Calculated properties

YAg4In (space group F-43m, No. 216); GGA-PBEsol; volume: 19.4 Å³/atom
RbTl2PuF6 (space group P21/c); HSE; theoretical least direct gap: 2.82 eV
(0001)-oriented Ti2AlC surface (space group R3m, No. 160), terminated by Ti over C; r²SCAN; work function: 4.68 eV
(103)-oriented LaRu2As2 surface (space group I4/mmm, No. 139), terminated by Ru over As; r²SCAN; tensile surface stress averaged over directions: 0.1 N/m
GdNiO2 (space group C2/m); r2SCAN+U; electron mass (at 2° from c): 2.8 m_e; electron mass (along b): 3.1 m_e; electron mass (at 2° from the normal to the bc plane): 5.4 m_e
Rb2HgIn2I6 (space group P-1); r2SCAN+rVV10; energy above hull: 0.0 meV/atom; cohesive energy: 2.46 eV/atom; density: 4.99 g/cm³; formation energy with spin-orbit coupling: -0.958 eV/atom
Sr2CaP2 (space group Ibam, No. 72), C on the P site (C_{P}); r2SCAN+rVV10 with HSE06 band edges; emission width at 300 K (hole capture at charge -1): 0.35 eV
Rb2(NH3)2C2 (space group C2/m); r²SCAN; rms displacement along one axis at 298 K (Rb): 0.174 Å; rms displacement along one axis at 298 K (C): 0.178 Å; rms displacement along one axis at 298 K (N): 0.178 Å; rms displacement along one axis at 298 K (H): 0.210 Å
MgCuP (space group Pnma), at 300 K; r²SCAN; median free path (heat carriers): 24 nm; median speed (heat carriers): 2.9 km/s; median lifetime (heat carriers): 7.6 ps
SbSeI (space group Pnma, No. 62), at 600 K; r2SCAN+rVV10; lattice thermal conductivity (b): 1.4 W/(m K)
Sc2RhZn3 (space group R-3m, No. 166); r²SCAN; plasma frequency: 4.51 eV; rms Fermi velocity: 4.20 ×10⁵ m/s; resistivity times mean free path: 10.8 ×10⁻¹⁶ Ω m²; lowest plasma frequency: 4.16 eV; highest plasma frequency: 4.67 eV; resistivity times mean free path along best axis: 10.3 ×10⁻¹⁶ Ω m²
Bi2Ti2O7 (space group Ima2, No. 46); r²SCAN; electrons per atom (filled shells, Bi 6s): 1.7; band centre from the valence band top (filled shells, Bi 6s): -7.94 eV; electrons per atom (filled shells, Bi 6p): 1.3; band centre from the valence band top (filled shells, Bi 6p): -3.77 eV; electrons per atom (filled shells, Ti 3d): 1.9; band centre from the valence band top (filled shells, Ti 3d): -3.24 eV
(100)-oriented SrCaAg surface (space group I4mm, No. 107), 9.5 Å film; r²SCAN; work function: 3.04 eV
ScPdIn2 (space group Cmcm); r²SCAN (remark: metallic, and in good metals electrons carry most of the heat); bulk over shear modulus: 2.69; longitudinal sound speed: 4.35 km/s; transverse sound speed: 2.17 km/s; mean sound speed: 2.43 km/s; Debye temperature: 264 K; minimum lattice thermal conductivity: 0.64 W/(m K)
Ga5TiO4 (space group P21/c, No. 14); r²SCAN; formation energy: -1.65 eV/atom
NbRu2 (space group P63/mmc, No. 194); PBEsol+DMFT at 600 K with a fixed double counting; magnetic ions' share of the states at the poorer edge of the gap by DMFT, taken as 0 if there is no gap or a wide band sets it: 0.00 %
SrScPt2In (space group I-4m2, No. 119), neutral vacancy on the Sc sublattice (V_{Sc}), 25-atom cell, from the pure elements; optB88-vdW (remark: doubtful: it includes the strain energy of another functional's geometry); formation energy: 1.88 eV
ZnTe5 (space group Cmmm, No. 65); r2SCAN+rVV10; field gradient Vzz (Zn): 4.73 ×10²¹ V/m²; field gradient's asymmetry (Zn): 0.11; quadrupole coupling size (Zn): 13.9 MHz; highest NQR line (Zn): 4.17 MHz
SrMgAgAu (space group R3m, No. 160); r²SCAN; formation energy: -0.48 eV/atom
Cs2UI5Br (space group Cm, No. 8); r2SCAN+U; mean Bader charge (Cs): 0.86 e; mean Bader charge (U): 2.06 e; mean Bader charge (I): -0.63 e; mean Bader charge (Br): -0.65 e
Li4V2(HPO4)3(PO4) (space group P1, No. 1); r2SCAN+U; mean Bader basin volume (Li): 3.1 Å³; mean Bader basin volume (V): 9.1 Å³; mean Bader basin volume (H): 1.8 Å³; mean Bader basin volume (P): 2.8 Å³; mean Bader basin volume (O): 15.4 Å³
Cu2Cd0.5Co0.5SnS4 (space group I-42m), random alloy; r²SCAN; volume: 20.3 Å³/atom
CsYbCoO3 (space group Cmcm, No. 63); r2SCAN+U; energy above hull: 27 meV/atom; density: 6.46 g/cm³; formation energy with spin-orbit coupling: -2.234 eV/atom
Ag2ScInS4 (space group I-4, No. 82); r²SCAN; bulk over shear modulus: 5.03; longitudinal sound speed: 4.18 km/s; transverse sound speed: 1.66 km/s; mean sound speed: 1.88 km/s; Debye temperature: 193 K; minimum lattice thermal conductivity: 0.50 W/(m K)